According to r2SCAN+rVV10, ordered K0.2Na0.8Cl (P63/mmc, #194) has a net magnetic moment μ of 0.0 μ_B/atom.

According to r2SCAN+D4, LiBiS2 (R-3m, #166) has a net magnetic moment μ of 0.0 μ_B/atom.

At the DFT (r2SCAN) level, Ba2Ge2HF (R3m, #160) shows a net magnetic moment μ of 0.0 μ_B/atom.

At the DFT (r2SCAN) level, KGeON (Pca21, #29) shows a net magnetic moment μ of 0.0 μ_B/atom.

According to DFT (PBE), Ta3IrB6 (Pmm2) has a net magnetic moment μ of 0.0 μ_B/atom.

According to DFT (r2SCAN), Zr2SiAs3 (P-4m2, #115) has a net magnetic moment μ of 0.0 μ_B/atom.

According to r2SCAN+U, K2Ra2V3F12 (P3m1) (remark: the magnetic order is undecided) has a net magnetic moment μ of 0.2 μ_B/atom.

According to DFT (r2SCAN), Nb4CuSi (P4/mcc, #124) has a net magnetic moment μ of 0.0 μ_B/atom.